{"formula": "Nb4WMo5", "sg": "P4/mmm", "xc": "r²SCAN", "bulk elastic modulus [GPa]": 238}
{"formula": "Fe9Al13Ge2", "sg": "P2/m", "xc": "r²SCAN", "bulk elastic modulus [GPa]": 124}
{"formula": "La2AuZnGe2", "sg": "Pmm2", "xc": "r²SCAN", "bulk elastic modulus [GPa]": 82}
{"formula": "Hg2CdSTe2", "sg": "Cm", "xc": "Stillinger-Weber (force field)", "bulk elastic modulus [GPa]": 48}
{"formula": "CuSn(NH3)2(OH)6", "sg": "P-1", "xc": "r2SCAN+rVV10", "bulk elastic modulus [GPa]": 42}
{"formula": "SrTa3Se6", "sg": "P63/mcm", "xc": "r2SCAN+rVV10", "bulk elastic modulus [GPa]": 61}
{"formula": "Mo4Cr3", "sg": "I4/mmm", "xc": "r²SCAN", "bulk elastic modulus [GPa]": 181}
{"formula": "fairfieldite (Ca2Mn(PO4)2·2H2O)", "xc": "r2SCAN+U", "bulk elastic modulus [GPa]": 84}
{"formula": "Cr18Si5O33(CH3)5(BO3)", "sg": "P3", "xc": "r2SCAN+U+rVV10", "bulk elastic modulus [GPa]": 39}
{"formula": "CrNpOS2", "sg": "C2/m", "xc": "r²SCAN", "bulk elastic modulus [GPa]": 112}
{"formula": "ZnSiO3", "sg": "Amm2", "xc": "MACE-MPA-0+D3(BJ) (machine-learned potential)", "bulk elastic modulus [GPa]": 104, "experimental value": "ZnSiO3 (clinopyroxene P21/c): bulk modulus 68 GPa (high-pressure phase)"}
{"formula": "Ga5NP3As", "sg": "R3m", "xc": "MACE-MPA-0 (machine-learned potential)", "bulk elastic modulus [GPa]": 79}
{"formula": "IrTaO4", "sg": "P2/c", "xc": "GGA-PBEsol", "bulk elastic modulus [GPa]": 243}
{"formula": "Sr2Rh3Ir2B4", "sg": "Fmmm", "xc": "r²SCAN", "bulk elastic modulus [GPa]": 173}
{"formula": "Sr3Cu2Si2", "sg": "C2/m", "xc": "r²SCAN", "bulk elastic modulus [GPa]": 43}
{"formula": "Sr3Ag2", "sg": "R-3", "xc": "r²SCAN", "bulk elastic modulus [GPa]": 22}
{"formula": "Sc2MgAu2", "sg": "P4/mbm", "xc": "r²SCAN", "bulk elastic modulus [GPa]": 95}
{"formula": "HgCd(SeCN)4", "sg": "I-4", "xc": "r²SCAN", "bulk elastic modulus [GPa]": 8}
{"formula": "GdTi6Sn4", "sg": "R-3m", "xc": "r²SCAN", "bulk elastic modulus [GPa]": 101}
{"formula": "Mg2Zn7", "sg": "R-3m", "xc": "r²SCAN", "bulk elastic modulus [GPa]": 76}
{"formula": "La4AsSe3", "sg": "I4/mmm", "xc": "r2SCAN+rVV10", "bulk elastic modulus [GPa]": 75}
{"formula": "TiFe4Ga3", "sg": "Pmmm", "xc": "r²SCAN", "bulk elastic modulus [GPa]": 128}
{"formula": "Sr2YCu2GaO7", "sg": "Ima2", "xc": "r²SCAN", "bulk elastic modulus [GPa]": 126}
{"formula": "SrPd2As2", "sg": "I4/mmm", "xc": "r²SCAN", "bulk elastic modulus [GPa]": 80}